LaSr3Sb3 (space group Cc); r2SCAN+rVV10; mean Bader atomic volume of strontium: 21.2 Å^3; mean Bader atomic volume of lanthanum: 25.7 Å^3; mean Bader atomic volume of antimony: 50.8 Å^3
InCoLa5 (space group P4/mmm); r²SCAN; mean Bader atomic volume of lanthanum: 28.7 Å^3; mean Bader atomic volume of cobalt: 27.1 Å^3; mean Bader atomic volume of indium: 42.2 Å^3
CuY2Si3 (space group Fmmm); r²SCAN; mean Bader atomic volume of yttrium: 15.6 Å^3; mean Bader atomic volume of copper: 17.6 Å^3; mean Bader atomic volume of silicon: 21.0 Å^3
cobalt oxide hydroxide (space group R-3m); r2SCAN+U; mean Bader atomic volume of cobalt: 7.3 Å^3; mean Bader atomic volume of oxygen: 11.0 Å^3; mean Bader atomic volume of hydrogen: 1.2 Å^3
stannite-type FeCu2GeSe4; r²SCAN; mean Bader atomic volume of copper: 15.0 Å^3; mean Bader atomic volume of iron: 14.6 Å^3; mean Bader atomic volume of germanium: 16.8 Å^3; mean Bader atomic volume of selenium: 28.0 Å^3
InPt6Sb (space group P4/mmm); r²SCAN; mean Bader atomic volume of platinum: 17.2 Å^3; mean Bader atomic volume of indium: 12.9 Å^3; mean Bader atomic volume of antimony: 14.8 Å^3
VP2O4Cl7 (space group P-1); r2SCAN+rVV10; mean Bader atomic volume of vanadium: 7.1 Å^3; mean Bader atomic volume of phosphorus: 4.5 Å^3; mean Bader atomic volume of oxygen: 15.7 Å^3; mean Bader atomic volume of chlorine: 30.7 Å^3
Sn4Ag4Dy3 (space group Immm); r²SCAN; mean Bader atomic volume of dysprosium: 18.9 Å^3; mean Bader atomic volume of silver: 21.4 Å^3; mean Bader atomic volume of tin: 27.8 Å^3
Ni2GaGe2 (space group Pmmn); r²SCAN; mean Bader atomic volume of nickel: 12.2 Å^3; mean Bader atomic volume of gallium: 13.1 Å^3; mean Bader atomic volume of germanium: 16.1 Å^3
K2GeO2 (space group P-1); r²SCAN; mean Bader atomic volume of potassium: 20.6 Å^3; mean Bader atomic volume of germanium: 24.2 Å^3; mean Bader atomic volume of oxygen: 17.0 Å^3
LuICl2 (space group C2/m); r2SCAN+rVV10; mean Bader atomic volume of lutetium: 13.8 Å^3; mean Bader atomic volume of iodine: 49.9 Å^3; mean Bader atomic volume of chlorine: 32.7 Å^3
Rh2BaO6 (space group P-31m); r²SCAN; mean Bader atomic volume of barium: 25.4 Å^3; mean Bader atomic volume of rhodium: 10.4 Å^3; mean Bader atomic volume of oxygen: 14.4 Å^3
In3CuRh2Mg3 (space group P-62m); r²SCAN; mean Bader atomic volume of magnesium: 6.1 Å^3; mean Bader atomic volume of rhodium: 27.4 Å^3; mean Bader atomic volume of copper: 18.0 Å^3; mean Bader atomic volume of indium: 22.9 Å^3
CrCs2Br2Cl2 (space group Cmce); r2SCAN+U+rVV10; mean Bader atomic volume of cesium: 37.4 Å^3; mean Bader atomic volume of chromium: 12.2 Å^3; mean Bader atomic volume of bromine: 41.5 Å^3; mean Bader atomic volume of chlorine: 28.2 Å^3
Sn2Mg6La (space group P4/mmm); r²SCAN; mean Bader atomic volume of lanthanum: 26.5 Å^3; mean Bader atomic volume of magnesium: 17.8 Å^3; mean Bader atomic volume of tin: 45.5 Å^3
CrAg3F8 (space group C222); r2SCAN+U; mean Bader atomic volume of silver: 18.4 Å^3; mean Bader atomic volume of chromium: 7.2 Å^3; mean Bader atomic volume of fluorine: 15.0 Å^3
Tm3Sb (space group P4_2/n); r2SCAN+rVV10; mean Bader atomic volume of thulium: 24.3 Å^3; mean Bader atomic volume of antimony: 38.1 Å^3
C8H24AlGe2P (space group P-1); r2SCAN+rVV10; mean Bader atomic volume of aluminum: 5.7 Å^3; mean Bader atomic volume of germanium: 13.1 Å^3; mean Bader atomic volume of carbon: 14.0 Å^3; mean Bader atomic volume of phosphorus: 31.6 Å^3; mean Bader atomic volume of hydrogen: 7.3 Å^3
Na2PbCl6 (space group R-3); r2SCAN+rVV10; mean Bader atomic volume of sodium: 9.3 Å^3; mean Bader atomic volume of lead: 16.4 Å^3; mean Bader atomic volume of chlorine: 32.8 Å^3
Zn6Co5Mn (space group Immm); r²SCAN; mean Bader atomic volume of manganese: 11.9 Å^3; mean Bader atomic volume of cobalt: 12.5 Å^3; mean Bader atomic volume of zinc: 12.4 Å^3
L21 AlNbFe2; r²SCAN; mean Bader atomic volume of iron: 15.8 Å^3; mean Bader atomic volume of niobium: 12.9 Å^3; mean Bader atomic volume of aluminum: 6.1 Å^3
SrCaAg2 (space group P4/mmm); r²SCAN; mean Bader atomic volume of strontium: 21.7 Å^3; mean Bader atomic volume of calcium: 15.1 Å^3; mean Bader atomic volume of silver: 36.2 Å^3
rock-salt InAs (space group Fm-3m); r²SCAN; mean Bader atomic volume of indium: 19.4 Å^3; mean Bader atomic volume of arsenic: 26.5 Å^3
C8H14MgN4O8 (space group P2_1/c); r2SCAN+rVV10; mean Bader atomic volume of magnesium: 4.7 Å^3; mean Bader atomic volume of carbon: 7.8 Å^3; mean Bader atomic volume of oxygen: 16.9 Å^3; mean Bader atomic volume of nitrogen: 14.4 Å^3; mean Bader atomic volume of hydrogen: 3.2 Å^3